Computed values

1. Gd₂MgIrO₆ (space group P2₁/c, #14): r²SCAN field gradient Vzz (Gd) -12.8 ×10²¹ V/m², field gradient's asymmetry (Gd) 0.28, quadrupole coupling size (Gd) 393 MHz, highest NQR line (Gd) 199 MHz, field gradient Vzz (Mg) 0.75 ×10²¹ V/m², field gradient's asymmetry (Mg) 0.40
2. La₁₂GaSi₅ (space group Immm, #71): r²SCAN electrons per atom (filled shells, La 5d) 2.2, band centre from the Fermi level (filled shells, La 5d) -1.42 eV, electrons per atom (filled shells, La 4f) 0.1, band centre from the Fermi level (filled shells, La 4f) -1.14 eV, electrons per atom (filled shells, Ga 4s) 1.3, band centre from the Fermi level (filled shells, Ga 4s) -5.55 eV